DFT results

compound	space group	system	functional	energy of cleavage [J/m²]
ThTe2I2	C2/m	sheet, 2 layers	r2SCAN+D3(BJ)	0.23
α-SnO	P4/nmm	sheet, 4 layers	PBE+D3(BJ)	0.58
3R-molybdenum(IV) selenide	R3m	2D sheet, 2 layers	PBE+D3(BJ)	0.58
Sn4TeS3Se4	P3m1	sheet, 2 layers	CHGNet 0.3.0+D3(BJ) (machine-learned potential)	0.42
Sb2Te3	Pnma	sheet, 3 layers	SevenNet-0+D3(BJ) (machine-learned potential)	0.42
hexagonal MoSeTe	P6₃mc	2D sheet, 5 layers	PET-OMAD-S+D3(BJ) (machine-learned potential)	1.06
tetragonal lanthanum oxide iodide	P4/nmm	2D sheet, 2 layers	r2SCAN+D3(BJ)	0.27
monoclinic TiSnSe₄	P2/m	2D sheet, 2 layers	LDA	0.27